According to r²SCAN, SmPd2Al3 in P6/mmm has a plasma energy (a) of 5.5 eV and a plasma energy (c) of 5.4 eV. According to r²SCAN, Hf4IrAg in P4/mmm has a states at the Fermi level of 0.51 per eV per atom. At the r²SCAN+rVV10 level, C10H17NO5S in P-1 shows an electrons per atom (filled shells, N 2p) of 4.0, a band centre from the valence band top (filled shells, N 2p) of -5.00 eV, an electrons per atom (filled shells, S 3p) of 1.4 and a band centre from the valence band top (filled shells, S 3p) of -7.04 eV. At the r²SCAN level, a dilute Cu dopant in NiRhP in P4/nmm (remark: it replaces Rh; with a chemical potential of -1.05 eV for the replaced atom) shows a heat of solution from its element of 0.44 eV. At the r²SCAN level, Ni4RhCu4 in I4/mmm shows an electrons per atom (filled shells, Ni 3d) of 8.8, a band centre from the Fermi level (filled shells, Ni 3d) of -1.88 eV, an electrons per atom (filled shells, Rh 4d) of 8.5, a band centre from the Fermi level (filled shells, Rh 4d) of -2.94 eV, an electrons per atom (filled shells, Cu 3d) of 9.7 and a band centre from the Fermi level (filled shells, Cu 3d) of -2.99 eV. According to HSE06, Ag4PbCl6 in Cm has a calculated band gap of 2.79 eV. At the GGA-PBEsol level, FePd4Co4 in C2/m shows a volume of 12.6 Å³ per atom. At the r²SCAN level, Rb2GaTe3O12 in R-3m shows a resistivity times mean free path along worst axis of 91.3 ×10⁻¹⁶ Ω m² and a spin polarisation of current of -100 %. At the HSE06 level, a neutral Si antisite on the Ti site in Ti2Si3C5 in Imm2 (vs. pure elements, 50 atoms/cell) (remark: doubtful: it includes the strain energy of another functional's geometry) shows a formation energy of 0.22 eV. According to r²SCAN+rVV10, shcherbinaite (vanadium(V) oxide) (300 K) has a median free path (heat carriers) of 16 nm, a median speed (heat carriers) of 3.3 km/s and a median lifetime (heat carriers) of 5.0 ps. According to r²SCAN+rVV10, Ga2TeS2 in Cc has an energy above hull of 53 meV/atom, a cohesive energy of 3.58 eV/atom, a density of 4.34 g/cm³ and a formation energy with spin-orbit coupling of -0.633 eV/atom. According to r²SCAN, cubic cadmium sulphide in F-43m ([110]–[001] shear strain: +1.5%) has a mean electron effective mass of 0.15 electron masses. As measured, unstrained CdS (wurtzite, P63mc) has an electron mass of 0.21 m_e (300 K). According to r²SCAN, Ba2Ag3Ga4Sn in P-4m2 has an interband ε2 (0.5 eV) of 72, an interband ε2 (0.75 eV) of 62, an interband ε2 (1 eV) of 30, an interband ε2 (1.25 eV) of 18, an interband ε2 (1.5 eV) of 18 and an interband ε2 (2 eV) of 17. According to r²SCAN, TaGe2 in P6222 has a lattice constant a of 4.968 Å, a lattice constant c of 6.752 Å, a density of 11.26 g/cm³ and a mean distance to the nearest neighbour of 2.662 Å. In experiments on it, a = 4.958, c = 6.751 Å (CrSi2 type) and the density is 11.392 g/cm³ (CrSi2 type, X-ray density). According to r²SCAN with HSE06 band edges, S on O's site in monoclinic ZrO2 in P21/c (site 4e at 0.43 0.17 0.66) (remark: further charges may be stable) has a transition level above valence band (+4/+2) of 1.49 eV, a transition level below conduction band (+4/+2) of 3.72 eV, a transition level above valence band (+2/0) of 2.04 eV, a transition level below conduction band (+2/0) of 3.17 eV, a transition level above valence band (0/-2) of 5.16 eV and a transition level below conduction band (0/-2) of 0.05 eV. According to r²SCAN+rVV10, AgMgBr4 in P-1 has an energy above hull of 21 meV/atom, a cohesive energy of 2.81 eV/atom and a density of 4.60 g/cm³. According to r²SCAN+rVV10, SrPtSb in I4_1md has a volume of 26.4 Å³ per atom. At the r²SCAN level, Ba2AlSn2 in C2/m shows a field gradient Vzz (Al) of -1.14 ×10²¹ V/m², a field gradient's asymmetry (Al) of 0.48, a quadrupole coupling size (Al) of 4.06 MHz and a highest NQR line (Al) of 1.17 MHz. According to r²SCAN+rVV10 with HSE06 band edges, Tm on Mg's site in Mg4TeSe2S in P-4m2 (site 2g at 0 0.5 0.61) (remark: further charges may be stable; 4f levels left out) has a transition level above valence band (+1/0) of 2.28 eV and a transition level below conduction band (+1/0) of 0.58 eV. At the r²SCAN level, Nb2CoZn3 in P63/mmc shows a largest spin moment within a sphere of 1.68 μB, a mean spin splitting in the top 1 eV of filled states of 0.040 eV, a mean spin splitting in the bottom 1 eV of empty states of 0.081 eV, a largest spin polarisation of a current of 0.0 % and a best other order less best altermagnet of 10 meV per magnetic atom. According to r²SCAN+rVV10, CuRuO4 in Cmmm (remark: with most of the surface rearranged) has a mean surface energy of the equilibrium shape of 0.974 J/m², a share of the equilibrium shape on its main form of face of 60 %, an elongation of the equilibrium shape of 1.08 and a formation energy of a 5 nm particle of -0.825 eV per atom. According to r²SCAN, Ca2Ir3Ge in R-3m has an interband ε2 (3 eV) of 8.4 and an interband ε2 (5 eV) of 5.8. According to HSE06, ordered K1.5Na0.5NpS3 in C2/m has a calculated band gap of 2.60 eV. According to r²SCAN, SrPdPt2Ga2 in P-3m1 has a width of hyperbolic range of 0.00 eV and a mean interband ε2 from 800 to 2500 nm of 27.